Computed values

orthorhombic La3CmO4Cl4 (space group Pmm2, no. 25) was studied in DFT (r2SCAN), where its ΔE to next VB (same spin) equals 0.00 eV. Within DFT (PBEsol), orthorhombic ordered Mg0.25Zn0.75O (space group Cmmm, no. 65) (-2.4% [100] uniaxial strain) (remark: without LO-TO splitting) is found to have an ω_max(Γ) of 528 cm⁻¹. Within r2SCAN with HSE06 band edges, Si_B in orthorhombic KCa4(BO3)3 (space group Ama2, no. 40) (Wyckoff site 4b, x = 0.25, y = 0.33, z = 0.82, growth conditions minimizing the defect formation energy) is found to have an energy of formation for net charge +1 with the electron chemical potential at the VBM of -3.02 eV, an energy of formation for net charge 0 with the electron chemical potential at the VBM of 2.28 eV and an energy of formation for net charge -1 with the electron chemical potential at the VBM of 6.36 eV. tetragonal Cs5S3 (space group I4/m, no. 87) was studied in hybrid DFT (HSE06), where its computed band gap equals 2.4 eV. Within DFT (PBEsol), rhombohedral Sc2SnN (space group R-3m, no. 166) (remark: without LO-TO splitting) is found to have an ω_max(Γ) of 490 cm⁻¹. MgPb3Se2Te2 (space group R3m) (-3% biaxial strain in the (10-10) plane) was studied in PET-OMat-S (machine-learned potential), where its energy difference ΔE with respect to the unstrained lattice equals 11.01 meV per atom and its average in-plane stress (tensile positive) equals -1.376 GPa. Zn_Ni in hexagonal Zr5NiSb3 (space group P6_3/mcm, no. 193) (1/4 substitution) was studied in PBEsol+DMFT, where its largest paramagnetic-state d-shell local moment at long times equals 0.072 μ_B and its highest instantaneous on-site magnetic moment of the d electrons equals 1.046 μ_B. orthorhombic Li2AgSiF8 (space group Cmmm, no. 65) was studied in hybrid DFT (HSE06), where its magnitude of the largest Ag magnetic moment within atomic spheres equals 0.59 μ_B and its magnitude of the largest F magnetic moment within atomic spheres equals 0.11 μ_B. tetragonal Mg3Pt12In (space group P4/mmm, no. 123) was studied in DFT (r2SCAN), where its real permittivity ε′ at 633 nm equals -2.6 and its imaginary dielectric function ε2(633 nm) equals 33. tetragonal Cu2MgI4 (space group P-42m, no. 111) was studied in r2SCAN+rVV10, where its occupation n_3d per Cu atom equals 9.9, its Cu 3d-band center vs. VBM (occupied states) equals -1.19 eV, its occupation n_5p per I atom equals 5.5 and its I 5p-band center vs. VBM (occupied states) equals -3.17 eV. rhombohedral Cs2CrTe3O12 (space group R-3m, no. 166) was studied in DFT (r2SCAN), where its Bader volume averaged over Cs sites equals 32.7 Å3, its Bader volume averaged over Cr sites equals 6.8 Å3, its Bader volume averaged over Te sites equals 8.5 Å3 and its Bader volume averaged over O sites equals 13.4 Å3. Within DFT (r2SCAN), orthorhombic RbK3P2O7 (space group C222_1, no. 20) is found to have a ΔE_hull of 0.0 meV per atom, a cohesive energy of the solid of 4.74 eV atom⁻¹ and a ρ of 2.80 g/cm3.